Calculated properties

We ran DFT (PBEsol) on Ti₂HfMoC₄ in #10 and found that its conventional cell volume is 83.80 Å³ and its number of atoms in the cell is 8.
When SrPbHf2O6 in P4/nbm is calculated with DFT (PBEsol), the conventional cell volume is 270.9 Å³ and the number of atoms in the cell is 20.
When LiBa₂NbO₆ in #225 is calculated with r2SCAN meta-GGA, the conventional cell volume (40 atoms) is 557.5 Å³.
We ran DFT (PBE) on WNbCN in #160 and found that its conventional cell volume (hexagonal axes, 12 atoms) is 130.9 Å³.
When CoNiSi₄ in #166 is calculated with WC, the conventional cell volume (hexagonal axes) is 230.8 Å³ and the number of atoms in the cell is 18.
When Cu₃AgTiTe₄ in #23 is calculated with DFT (PBEsol), the conventional cell volume is 431.4 Å³ and the number of atoms in the cell is 18.
We ran EAM (force field) on CoPt₂Cu₂Al in #42 (remark: doubtful: it relaxed to a cell whose proportions differ from the given one's by over 8%) and found that its conventional cell volume (24 atoms) is 319.5 Å³.
When C8H6Se2 in P21/c is calculated with r2SCAN+D3(BJ), the conventional cell volume (32 atoms) is 385.0 Å³ and the volume per atom is 12.03 Å³.
We ran r2SCAN meta-GGA on LuSc(BO₃)₂ in #148 and found that its conventional cell volume (hexagonal axes) is 318.6 Å³ and its number of atoms in the cell is 30.
When CaCrF4 in Fddd is calculated with r2SCAN+U, the conventional cell volume is 625.4 Å³, the number of formula units Z is 8 and the volume per atom is 13.03 Å³.
When platinum monogermanide in #119 is calculated with DFT (PBEsol), the conventional cell volume (4 atoms) is 66.99 Å³ and the volume per atom is 16.75 Å³.
We ran DFT (PBEsol) on ScZnSn in Pnma and found that its conventional cell volume (Z = 4) is 235.0 Å³.